pyrite-type palladium diantimonide; optB88-vdW; volume of the conventional unit cell 285.0 Å³; number of formula units Z 4
YSbSe (I4/mmm); HSE06; unit cell volume 302.3 Å³; number of atoms in the cell 12
metallic silver (Fm3̄m); GFN1-xTB (tight binding); unit-cell volume 75.62 Å³; number of atoms in the cell 4
InGaN2 (P-4m2); RPBE; unit cell volume (4 atoms) 57.08 Å³
potassium metatantalate (R3̄); PBEsol; unit-cell volume (hexagonal axes) 454.2 Å³; number of atoms in the cell 30; volume per atom 15.14 Å³
K₃BaTa₂W₂O₁₂ (Pn3̄m); r2SCAN; unit-cell volume (40 atoms) 506.8 Å³
Ru₂CoAl₃ (Cmmm); r2SCAN; unit cell volume 152.3 Å³; number of atoms in the cell 12
YCoIn5 (P4/mmm); HSE06; volume of the conventional unit cell (7 atoms) 153.3 Å³